Simulation summary

At the r2SCAN+DMFT at 600 K with a fixed double counting level, AuBe5-type ZrNi5 (F-43m, #216) shows a percentage of magnetic-ion-derived states at the poorer edge of the DMFT gap Eg, reported as 0 if Eg is zero or set by a wide band of 0.00 % and an electronic heat capacity coefficient by DMFT of 26.88 mJ/(mol K²). In the lab, ZrNi5 (F-43m) shows a Sommerfeld coefficient of 34.5 mJ/(mol K²) (AuBe5 type).
At the r2SCAN+DMFT at 600 K with a fixed double counting level, Fe6Ge2Si (P-62m, #189) shows a percentage of magnetic-ion-derived states at the poorer edge of the DMFT gap Eg, reported as 0 if Eg is zero or set by a wide band of 0.00 % and an electronic heat capacity coefficient by DMFT of 201.6 mJ/(mol K²).
According to r2SCAN+DMFT at 600 K with a fixed double counting, V-phase Ti4Ni4Si7 has a percentage of magnetic-ion-derived states at the poorer edge of the DMFT gap Eg, reported as 0 if Eg is zero or set by a wide band of 0.00 % and an electronic heat capacity coefficient by DMFT of 15.5 mJ/(mol K²).
According to r2SCAN+DMFT at 600 K with a fixed double counting, Ti4In2C (I41/amd, #141) has a percentage of magnetic-ion-derived states at the poorer edge of the DMFT gap Eg, reported as 0 if Eg is zero or set by a wide band of 0.00 % and an electronic heat capacity coefficient by DMFT of 23.17 mJ/(mol K²).
According to PBEsol+DMFT at 600 K with a fixed double counting, Ti4Ni4Ge7 (I4/mmm, #139) has a percentage of magnetic-ion-derived states at the poorer edge of the DMFT gap Eg, reported as 0 if Eg is zero or set by a wide band of 0.00 % and an electronic heat capacity coefficient by DMFT of 26.7 mJ/(mol K²).
According to PBEsol+DMFT at 600 K with a fixed double counting, Hf2Ta2C3 (R-3m, #166) (double counting: fixed, bands: pbesol, kelvin: 600) has a percentage of magnetic-ion-derived states at the poorer edge of the DMFT gap Eg, reported as 0 if Eg is zero or set by a wide band of 0.00 % and an electronic heat capacity coefficient by DMFT of 3.92 mJ/(mol K²).
At the PBEsol+DMFT at 600 K with a fixed double counting level, L12 Ni3Ge (double counting: fixed, bands: pbesol, kelvin: 600) shows a percentage of magnetic-ion-derived states at the poorer edge of the DMFT gap Eg, reported as 0 if Eg is zero or set by a wide band of 0.00 % and an electronic heat capacity coefficient by DMFT of 7.80 mJ/(mol K²).
At the r2SCAN+DMFT at 600 K with a fixed double counting level, TiVMnC (I4mm, #107) (double counting: fixed, bands: r2scan, kelvin: 600) shows a percentage of magnetic-ion-derived states at the poorer edge of the DMFT gap Eg, reported as 0 if Eg is zero or set by a wide band of 0.00 % and an electronic heat capacity coefficient by DMFT of 2.0 mJ/(mol K²).